Simulation summary

PET-MAD-S 1.6 (machine-learned potential) run on NbRu5Si4 (P4/mmm) finished: lowest optical phonon at the zone centre (negative if imaginary) = 57.07 cm⁻¹
r²SCAN run on trigonal Au₂InPdSb (P3m1), using the PdNi₂InSb cell parameters finished: density of states within about 0.2 eV of the Fermi level = 0.252 states/eV per atom
r²SCAN run on Ca10(PO4)6Se (P-3) finished: electron density of states mass = 0.93 m_e, effective density of conduction states at 300 K = 2.3e+19 per cm³, distance to the next conduction band = 1.21 eV, hole mass = 16 m_e, hole density of states mass = 17 m_e, effective density of valence states at 300 K = 1.8e+21 per cm³
r²SCAN run on cubic AlSr₁₂Zn₆ (Im3̄) finished: electrons outside the atoms per formula unit = 1.03
r²SCAN run on monoclinic KHoW (KHoW₂O₈) (C2/c) finished: elastic constant (C11) = 139 GPa, elastic constant (C12) = 64.1 GPa, elastic constant (C13) = 78.4 GPa, elastic constant (C22) = 184 GPa, elastic constant (C23) = 94.4 GPa, elastic constant (C33) = 179 GPa
r²SCAN run on tetragonal CaPd₄Sc₃ (P4/mmm) finished: absorption of a small sphere in water (400 to 700 nm) = 35 μm²/μm³, absorption of a small sphere in water (700 to 1350 nm) = 5.2 μm²/μm³
r2SCAN+U run on triclinic Cu₃O₁₄V₄Zn (P1) finished: Curie temperature = 5.2 K, mean field temperature = 18 K, Curie Weiss temperature = -17 K, magnon bandwidth = 13 meV
r²SCAN run on monoclinic Cd₂InLiS₄ (Cm) finished: energy above hull = 21 meV/atom, cohesive energy = 3.19 eV/atom, density = 4.07 g/cm³
r²SCAN run on orthorhombic Al₄CoRhY₂ (Amm2) finished: bulk modulus = 95 GPa
r²SCAN run on half-Heusler BiPdSc (F4̄3m), (331) slab (remark: may be polar) finished: surface energy = 1.27 J/m²
r2SCAN+U run on triclinic Mo₁₆O₄₄Y (P1) finished: mean electron mass = 2.30 electron masses
r²SCAN run on Na2MnV2S6 (C2/m) finished: plasma frequency = 0.52 eV, rms Fermi velocity = 0.99 ×10⁵ m/s, resistivity times mean free path = 203 ×10⁻¹⁶ Ω m², lowest plasma frequency = 0.25 eV, highest plasma frequency = 0.73 eV, resistivity times mean free path along best axis = 115 ×10⁻¹⁶ Ω m²
r2SCAN+rVV10 run on amorphous Al₀.₆₇Hf₀.₁₇La₀.₁₆OxNy (N/(N+O) = 0.42) (remark: a learned potential made the glass) finished: Cahill-Pohl minimum thermal conductivity at 300 K = 1.1 W/(m K), Cahill-Pohl minimum thermal conductivity at high temperature = 1.3 W/(m K), longitudinal speed of sound = 6.18 km/s, transverse speed of sound = 3.28 km/s
r²SCAN run on CaAl2Ge2 (Pnma) finished: energy of formation = -0.38 eV per atom
r²SCAN run on corundum-type Ti2O3 (R-3c), Cd substituting for Ti, 1 in 16 finished: density of states within about 0.4 eV of the Fermi level = 0.457 states/eV per atom
r2SCAN+rVV10 run on monoclinic GeIn₂Se₄ (C2/m) finished: volume = 24.9 Å³ per atom
r2SCAN+rVV10 run on rhombohedral Cl₂Sr₂Te (R3̄m) finished: hole mass (harmonic mean over directions) = 0.717 m_e
PBE0 run on monoclinic gallium sesquioxide, N dopant on an O site finished: transition level above valence band (+4/+2) = 1.35 eV, transition level above valence band (+2/+1) = 1.61 eV, transition level above valence band (+1/0) = 1.99 eV, transition level above valence band (0/-1) = 2.87 eV [experimental value: Ga2O3 (β, C2/m): defect level above the valence band = 0.165 eV (film, for N, acceptor)]
GGA-PBEsol run on MoAsF6 (R-3) finished: reflectance at 589 nm = 12.82 %, refractive index at 589 nm = 2.031, extinction coefficient at 589 nm = 0.363, refractive index at 193 nm = 1.662, extinction coefficient at 193 nm = 0.438
TPSS run on trigonal Co₂Ge₂TiZn (P3̄m1), using the ScCo₂ZnGe₂ cell parameters finished: density of states within about 0.2 eV of the Fermi level = 0.804 states/eV per atom
r²SCAN run on tetragonal Pd₉TeY₂ (P4/mmm) finished: states at Fermi level with spin-orbit coupling = 0.43 per eV per atom
r²SCAN run on triclinic Ca₃Co₃N₅ (P1̄) finished: nearest neighbours (Co–N) = 1.81 Å, nearest neighbours (Ca–N) = 2.33 Å
r²SCAN run on rhombohedral Ca₂Mg₃Pd (R3̄m) finished: field gradient Vzz (Mg) = -0.56 ×10²¹ V/m², field gradient's asymmetry (Mg) = 0.10, quadrupole coupling size (Mg) = 2.68 MHz, highest NQR line (Mg) = 0.802 MHz
r2SCAN+SOC run on trigonal AgIn₃La₂ (P3m1), P = 4.5 GPa finished: volume = 26.0 Å³ per atom